DFT results

formula  symmetry  case  method  remark  result
Si2CSn  Fmm2  -  PET-OMAD-S (machine-learned potential)  -  lowest optical phonon at the zone centre (negative if imaginary) 141.0 cm⁻¹
Na2Ba2UO2S4  P-1  Na vacancy  DD-RSH-CAM  further charges may be stable  transition level above valence band (0/-1) 0.87 eV; transition level below conduction band (0/-1) 2.79 eV
Rb2BaHg2S4  C2/m  -  r2SCAN+rVV10 shifted to the HSE06 gap  -  refractive index at long wavelengths 2.25; electronic permittivity 5.08; refractive index at 589 nm 2.54; birefringence at long wavelengths 0.131; birefringence at 589 nm 0.271; onset of direct absorption at 1 per μm 2.14 eV
Nb4FeP  P4/mcc  -  PBEsol  -  formation energy -0.45 eV per atom
Hg2MgS3  Cc  under uniaxial strain of +2.4% in the [010] direction  PBEsol+D3(BJ)  -  energy relative to the unstrained cell 1.541 meV/atom; uniaxial stress, positive in tension 0.868 GPa
Os4BaB4  P42/n  -  r2SCAN  -  volume 13.3 Å³ per atom
Ti2NiAl  P4/mmm  neutral Ni vacancy, 32-atom cell, from the pure elements  r2SCAN  -  formation energy 1.78 eV
OsY2Ba3O9  P-3m1  -  HSE06  -  calculated band gap 0.90 eV
Mg2Rh5AuB2  P4/mbm  -  r2SCAN  -  field gradient Vzz (Mg) -0.33 ×10²¹ V/m²; quadrupole coupling size (Mg) 1.61 MHz; highest NQR line (Mg) 0.477 MHz; field gradient Vzz (B) 0.61 ×10²¹ V/m²
MgSrBaAs2  Cmc21  conduction-band electrons  HSE06 + spin-orbit coupling  -  highest power factor over relaxation time (with a coefficient of at least 100 microvolt per K, 300 K) 3.6 ×10¹⁰ W/(m K² s); highest power factor over relaxation time (with a coefficient of at least 100 microvolt per K, 600 K) 9.7 ×10¹⁰ W/(m K² s); highest power factor over relaxation time (with a coefficient of at least 100 microvolt per K, 900 K) 22 ×10¹⁰ W/(m K² s)
TiZrS4  P2/m  -  r2SCAN+rVV10  -  elastic constant (C44) 11.6 GPa; elastic constant (C55) 11.6 GPa; elastic constant (C66) 59.3 GPa; elastic constant (C15) 3.2 GPa; elastic constant (C25) -3.1 GPa; elastic constant (C35) 0.0 GPa
inverse perovskite Ba3GeO  Pnma  Ba 3d5/2 level  HSE06  -  binding energy from the valence band top 775.95 eV
Sc2YTe4  Cmcm  -  r2SCAN+rVV10  -  band centre from the Fermi level (filled shells, Te 5p) -3.90 eV
SnO2 (110) covered by Rh (111)  -  -  r2SCAN+rVV10  this method failed a lab check: a work of adhesion's change between two substrates  work of separation 1.89 J/m²; work of adhesion (at most twice the metal's surface energy) 1.89 J/m²; contact angle 107 degrees
amorphous Sn71Ga15In14 oxide  -  -  r2SCAN+rVV10  a learned potential made the glass  harmonic heat capacity (100 K) 0.158 J/(g K); harmonic heat capacity (150 K) 0.238 J/(g K); harmonic heat capacity (200 K) 0.300 J/(g K); harmonic heat capacity (250 K) 0.348 J/(g K); harmonic heat capacity (300 K) 0.382 J/(g K); harmonic heat capacity (400 K) 0.426 J/(g K)
G-phase Al16Co7Ti6  -  (100) facet, top layer 4 Al, then Ti and, on the other side, top layer 4 Al, then Ti4Co3  r2SCAN  -  mean surface energy 2.19 J/m²; mean tensile surface stress averaged over directions 1.2 N/m
RuFe3V4  P4/mmm  -  r2SCAN  -  interband ε2 (3 eV) 27; interband ε2 (5 eV) 11
hexagonal MnNiGe  P63/mmc  -  r2SCAN  -  formation energy -0.29 eV per atom
Rh3InSr2O8  R3m  -  PBE0-1/3  -  calculated band gap 4.72 eV
MnTiGe  P-62m  (0001) facet, spin-unpolarized  r2SCAN  -  surface energy 2.61 J/m²
Ti2NbAu  P4/mmm  -  r2SCAN  -  reflectance (450 nm) 54 %; reflectance (550 nm) 63 %; reflectance (633 nm) 69 %; reflectance (650 nm) 69 %
ZnGd2O4  C2/m  -  r2SCAN  -  energy above hull 53 meV/atom; cohesive energy 6.06 eV/atom; density 7.16 g/cm³
InAuCuZr  F-43m  -  r2SCAN  -  states at the Fermi level 0.33 per eV per atom
Ti2Sr3O5F4  I4/mmm  -  r2SCAN  -  mean Bader charge (Sr) 1.69 e; mean Bader charge (Ti) 2.36 e; mean Bader charge (O) -1.30 e; mean Bader charge (F) -0.82 e